Computed values

At the r²SCAN level, Sn₃GaBa₂ (Cm) shows a shear modulus of 25.5 GPa, a Young's modulus of elasticity of 62.3 GPa, a Poisson ratio (ν) of 0.22, a density of 5.71 g/cm^3, a bulk modulus of 36.9 GPa and an elastic anisotropy (universal index) of 1.1. According to r²SCAN, Cu₄TiPo₄ (P4̄3m) has a density of 8.03 g/cm^3, a ΔE vs. competing phases of 132 meV/atom and an energy of cohesion of 3.27 eV per atom. At the r2SCAN+rVV10 level, GaInCu₂Te₄ (I4̄2m) (temperature: 600 K) shows a cubic-to-harmonic force ratio in percent at classical thermal displacements of 30, a Γ_4ph as a percentage of Γ_total for heat-carrying phonons of 28 and a percentage of κ_lat carried by phonon coherences of 3. According to HISS+SOC, zinc blende magnesium selenide has a CBM effective mass of 0.21 m_0. According to r²SCAN, As and Sb on each other's sites in SbO₅As (P2₁2₁2₁) (charge: 0) has a formation energy of a pair of neighbouring anti-site defects of 1.82 eV. According to r2SCAN+rVV10 with HSE06 band edges, a cubic Nb(110) contact on rhombohedral CaCO₃(0001) (remark: this method failed a lab check: a barrier's change between two metals on one substrate) has a φ_Bn of 2.38 eV and a φ_Bp of 4.75 eV. According to GGA-PBEsol, Cu₂KRb₃Sb₂ (Pm) (under uniaxial strain of -3.6% in the [100] direction) has a theoretical band gap of 1.07 eV. At the r²SCAN level, AlGa₃N₂P₂ (Cm) (under uniaxial strain of +0.75% in the [010] direction) shows a lowest zone-center optical phonon frequency (negative if imaginary) of 88.52 cm^-1. At the r2SCAN+U+rVV10 level, Cu(NH₃)₂CO₃ (P2₁/c) shows a largest spin magnetic moment in an atom-centered sphere of 0.65 μ_B and a ΔE (lowest non-altermagnetic order minus lowest altermagnetic order) of -0.9 meV per magnetic atom. At the r²SCAN level, V₇TiC₈ (Fm3̄m) shows a bulk modulus K of 315 GPa. At the r²SCAN level, the 121Sb Mössbauer spectrum of Sc₆SbAs₂Se₃ (C2/m) shows an isomer shift at Sb nuclei (InSb standard) of 1.50 mm/s, an e²qQ for Sb of 0.42 mm/s, a V_zz at the Sb nucleus of -0.95 ×10²¹ V/m² and an asymmetry parameter of the electric field gradient at Sb of 0.65. At the r2SCAN+rVV10 level, Ca3Mg2Cu2Sb4 (P-3m1) (at 300 K) shows a frequency at which the normalised accumulated lattice thermal conductivity reaches 50% of 53 cm^-1 and a frequency at which the normalised accumulated lattice thermal conductivity reaches 90% of 105 cm^-1. At the r²SCAN level, Zn₉Sc₂Ca (R3̄m) shows a ΔH_f of -0.34 eV per atom. At the GGA-PBEsol level, BeMg₆B₂ (P31m) shows a density of 1.91 g/cm^3, a ΔE vs. competing phases of 114 meV/atom and a DOS(E_F) of 0.32 per eV per atom. According to r2SCAN+rVV10, Au₂Ag₃Br₈ (P1̄) has a mean Bader charge on silver atoms of 0.53 e, a mean Bader charge on gold atoms of 0.47 e and a mean Bader charge on bromine atoms of -0.32 e. According to HSE06, Zn₄MgS₅ (P3m1) has a theoretical E_g^dir of 3.39 eV, a density of 3.61 g/cm^3 and a ΔE vs. competing phases of 12 meV/atom.